{"formula": "Ag3FePd3O8", "sg": "C2/m", "xc": "r2SCAN+U", "mean Bader charge (Ag) [e]": 0.57, "mean Bader charge (Fe) [e]": 1.89, "mean Bader charge (Pd) [e]": 1.34, "mean Bader charge (O) [e]": -0.96}
{"formula": "Ta-W-Mo compound Ta3W3Mo2", "sg": "#71", "case": "+2.4% axial strain along [001] at fixed cross-section", "xc": "r²SCAN", "remark": "doubtful", "energy relative to the unstrained cell [meV/atom]": 11.90}
{"formula": "PtIn6Ge2O9", "sg": "#225", "case": "In antisite on the Pt site (InPt)", "xc": "HSE06", "transition level above valence band (0/-1) [eV]": 1.95, "transition level below conduction band (0/-1) [eV]": 0.60}
{"formula": "magnesium manganese tantalum nitride Mg3MnTa2N6", "sg": "#12", "xc": "r²SCAN", "density [g/cm³]": 7.54}
{"formula": "barium gold phosphide Ba2Au3P", "sg": "#25", "xc": "r²SCAN", "shear modulus [GPa]": 23.6, "Young's modulus [GPa]": 62.3, "Poisson ratio": 0.32, "density [g/cm³]": 9.10, "hydrostatic bulk modulus [GPa]": 55.9, "universal anisotropy index": 0.25}
{"formula": "Fe-Cu compound Fe2Cu3", "sg": "#139", "xc": "HSE06", "net moment [μB/atom]": 1.27}
{"formula": "monoclinic erbium oxide hydroxide", "xc": "r²SCAN", "electron density of states mass [m_e]": 0.45, "effective density of conduction states at 300 K [per cm³]": 7.7e+18, "distance to the next conduction band [eV]": 0.56, "hole mass [m_e]": 1.5, "hole density of states mass [m_e]": 2.4, "effective density of valence states at 300 K [per cm³]": 9.4e+19}
{"formula": "Pt-Mg-Ag compound Pt2Mg3Ag3", "sg": "#166", "case": "2/2 superlattice", "xc": "PBEsol", "volume [Å³/atom]": 16.5}
{"formula": "MgGe(BO3)2", "sg": "#148", "xc": "r2SCAN shifted to the HSE06 gap", "onset of direct absorption at 1 per μm [eV]": 6.75, "calculated onset above band gap [eV]": 0.15, "onset of direct absorption at 10 per μm [eV]": 7.79, "direct absorption at 589 nm [per μm]": 0.00, "efficiency of an ideal solar cell 0.5 μm thick by direct absorption [%]": 0.0}
{"formula": "radium lanthanum cobalt sulfide RaLa2CoS5", "sg": "#140", "xc": "r²SCAN", "electrons per atom (filled shells, La 5d)": 1.8, "electrons per atom (filled shells, La 4f)": 0.2, "band centre from the valence band top (filled shells, La 4f) [eV]": -1.63, "electrons per atom (filled shells, Co 3d)": 7.4, "band centre from the valence band top (filled shells, Co 3d) [eV]": -2.36, "electrons per atom (filled shells, S 3p)": 4.9}
{"formula": "F-43m ZnTe(110) on P4mm PbTiO3(100)", "xc": "r2SCAN+rVV10", "work of separation [J/m²]": 0.44, "shortest distance across [Å]": 2.00, "interface dipole [eV]": 0.58}
{"formula": "CaVTeO6", "sg": "#163", "xc": "r²SCAN", "energy of formation [eV/atom]": -2.21}
{"formula": "Pb4SSe2Te", "sg": "#12", "case": "(001)-plane biaxial strain: -1.5%", "xc": "PET-OMAD-S (machine-learned potential)", "energy relative to the unstrained cell [meV/atom]": 3.176, "mean in-plane stress, positive in tension [GPa]": -1.169}
{"formula": "lithium yttrium chloride Li2YCl5", "sg": "#63", "xc": "r2SCAN+rVV10", "distance to the next valence band [eV]": 0.23}
{"formula": "SnNbO4", "sg": "Cmmm", "xc": "r2SCAN+rVV10", "bulk modulus [GPa]": 225}
{"formula": "CsCl-type cobalt monosilicide(111) slab", "case": "terminated by half a layer of Co, with Si beneath", "xc": "r²SCAN", "surface energy [J/m2]": 1.38}
{"formula": "Ta-W-Ni-Cu compound TaWNiCu", "sg": "#47", "xc": "mBEEF", "energy of formation [eV/atom]": 0.09}
{"formula": "Ca2Sn (dicalcium stannide)", "sg": "#62", "xc": "r2SCAN + spin-orbit coupling", "valence spin splitting [meV]": 0.00, "valence spin splitting coefficient α [eV Å]": 0.00, "conduction spin splitting [meV]": 0.00, "conduction spin splitting coefficient α [eV Å]": 0.00}
{"formula": "calcium terbium manganese oxide CaTb3Mn4O12", "sg": "#6", "case": "double counting: fixed, kelvin: 600", "xc": "r2SCAN+DMFT at 600 K with a fixed double counting", "remark": "4f levels left out", "magnetic ions' share of the states at the poorer edge of the gap by DMFT, taken as 0 if there is no gap or a wide band sets it [%]": 0.00}
{"formula": "calcium niobium oxide CaNbO3", "sg": "#62", "case": "(110) face", "xc": "r²SCAN", "surface energy [J/m2]": 1.37}
{"formula": "V-Ni compound VNi5", "sg": "#189", "xc": "PET-OMat-S (machine-learned potential)", "lowest optical phonon at the zone centre (negative if imaginary) [cm⁻¹]": 151.9}
{"formula": "MgZn2BeO4", "sg": "I-42m", "xc": "r²SCAN", "remark": "signs depend on the cell's orientation", "piezoelectric stress coefficient (e14) [C/m²]": -0.65, "piezoelectric stress coefficient (e36) [C/m²]": -0.88}
{"formula": "Mg3NF3", "sg": "#221", "xc": "r²SCAN", "bulk modulus [GPa]": 120}
{"formula": "BeCdGe2P4", "sg": "#82", "case": "Be antisite on the Ge site (BeGe), Wyckoff site 2b, x = 0, y = 0, z = 0.5, growth conditions minimizing the defect formation energy", "xc": "r2SCAN with HSE06 band edges", "remark": "further charges may be stable", "formation energy with Fermi level in mid gap [eV]": 0.96}